Computed values

Calculations on a (100) film of LaPdSb2 (about 9 Å thick) with GGA-PBEsol yield a work function of 3.8 eV.
Calculations on the (010) face of Ti2Ta4Nb in P-1, triclinic (slab thickness = 6.1 Å) with GGA-PBEsol yield a work function of 4.1 eV.